{"compound": "Hf2WTe2", "space_group": "No. 139", "method": "r2SCAN, intrinsic part, bands filled at 300 K", "spin-Hall conductivity (SHC) at the r²SCAN level [ħ/e S/cm]": -379, "SHC for spin along the spin-current direction (r2SCAN) [ħ/e S/cm]": 262}
{"compound": "K2WCl4F2", "space_group": "C2/m", "method": "r2SCAN+U+rVV10", "VB1–VB2 splitting in the spin channel of the VBM [eV]": 0.56}
{"compound": "orthorhombic copper germanate", "space_group": "No. 51", "method": "r2SCAN+U", "principal EFG component Vzz at the Cu site [×10²¹ V/m²]": -13.4, "copper electric field gradient (EFG) asymmetry parameter": 0.16, "Cu quadrupolar coupling magnitude [MHz]": 71.3, "Cu NQR frequency ν_NQR (highest line) [MHz]": 35.8, "principal EFG component Vzz at the Ge site [×10²¹ V/m²]": -4.15, "germanium electric field gradient (EFG) asymmetry parameter": 0.15}
{"compound": "alpha-ZnP2O6", "space_group": "C2/c", "system": "(110) surface, ending in O over P, from the bulk band edges", "method": "r²SCAN", "surface EA [eV]": 4.8}
{"compound": "CrMn2Ru5", "space_group": "Cm", "method": "r²SCAN", "resistivity × MFP, worst axis [×10⁻¹⁶ Ω m²]": 23.3}
{"compound": "silver plumbite", "space_group": "No. 15", "system": "V_Ag", "method": "a hydrogen-like model (on r2SCAN+rVV10's band mass)", "remark": "a hydrogen-like estimate", "defect acceptor level above the valence band edge [eV]": 0.10, "deepest defect transition level, from the nearer of the VBM and CBM [eV]": 0.10}
{"compound": "a-Sn0.15As0.2Sb0.35Se0.3", "method": "r2SCAN+rVV10", "remark": "a learned potential made the glass; this method failed its lab check; its conductivities tend to be low", "Allen-Feldman thermal conductivity at 600 K [W/(m·K)]": 0.177}
{"compound": "Sr4MgTi3O12", "space_group": "No. 229", "method": "r²SCAN", "remark": "metallic, and in good metals electrons carry most of the heat", "B/G": 1.79, "longitudinal wave speed cL [km/s]": 7.49, "shear-wave speed cs [km/s]": 4.24, "mean sound speed [km/s]": 4.72, "Debye temperature (ΘD) [K]": 611, "κ_min [W/(m·K)]": 1.7}
{"compound": "wurtzite-derived Mg2PN3", "system": "V_Mg", "method": "HSE", "remark": "further charges may be stable", "ε(−/2−) − Ev [eV]": 1.18, "Ec − ε(−/2−) [eV]": 3.88}
{"compound": "C36H38N4O2", "space_group": "No. 5", "method": "r2SCAN+rVV10", "average Bader charge of C [e]": 0.15, "average Bader charge of H [e]": 0.06, "average Bader charge of O [e]": -1.12, "average Bader charge of N [e]": -1.31}
{"compound": "Ca2Nb2O7", "space_group": "P-1", "method": "r²SCAN", "rms vibrational amplitude of Ca in the a direction at 298 K [Å]": 0.093, "rms vibrational amplitude of Ca in the b direction at 298 K [Å]": 0.095, "root-mean-square displacement of calcium along the c axis at 298 K [Å]": 0.091, "rms vibrational amplitude of Nb in the a direction at 298 K [Å]": 0.076, "rms vibrational amplitude of Nb in the b direction at 298 K [Å]": 0.078, "root-mean-square displacement of niobium along the c axis at 298 K [Å]": 0.077}
{"compound": "Mg8Pd2In", "space_group": "C2/m", "method": "r²SCAN", "shortest Mg–Pd bond length [Å]": 2.60, "shortest Mg–In bond length [Å]": 3.00}